Simulation summary

Task: estimate the r2SCAN+rVV10 result for AgHg2I5 (space group P1).
Answer: energy above hull 36 meV/atom, cohesive energy 1.77 eV/atom, density 6.15 g/cm³ and formation energy with spin-orbit coupling -0.275 eV/atom

Task: estimate the r2SCAN+U+rVV10 result for RbCu₂SnCl₈ (space group P1̄).
Answer: energy above hull 47 meV/atom, density 3.25 g/cm³ and formation energy with spin-orbit coupling -1.154 eV/atom

Q: What does r2SCAN+rVV10 give for Rb3Bi2NpTe6 (space group C2/m)?
A: The energy above hull is 4 meV/atom, the cohesive energy is 3.25 eV/atom, the density is 6.03 g/cm³ and the formation energy with spin-orbit coupling is -0.895 eV/atom.

Q: What does r2SCAN+U+rVV10 give for Fe₅(TeO₃)₆Cl₂ (space group P1)?
A: The energy above hull is 6 meV/atom, the density is 5.39 g/cm³ and the formation energy with spin-orbit coupling is -1.335 eV/atom.

Task: estimate the r2SCAN+rVV10 result for Rb₃SrCd₂Br₉ (space group P3̄m1).
Answer: energy above hull 68 meV/atom, cohesive energy 3.03 eV/atom and density 4.05 g/cm³

Task: estimate the r²SCAN result for K₂LiVO₄ (space group C2/m).
Answer: energy above hull 0.0 meV/atom, cohesive energy 4.86 eV/atom and density 2.76 g/cm³

Task: estimate the r2SCAN+rVV10 result for LiIn₂PaSe₄ (space group P2/m).
Answer: energy above hull 94 meV/atom, cohesive energy 4.11 eV/atom, density 6.09 g/cm³ and formation energy with spin-orbit coupling -1.040 eV/atom

Task: estimate the r²SCAN result for B₄C (space group P1).
Answer: energy above hull 103 meV/atom, cohesive energy 6.50 eV/atom and density 2.45 g/cm³
In the lab, B4C (R-3m) shows a density of 2.5 g/cm³ (bulk ceramic). In the lab, B4C (rhombohedral, R-3m) shows a cohesive energy of 6.36 eV per atom (atomization energy from thermochemical data at 298 K).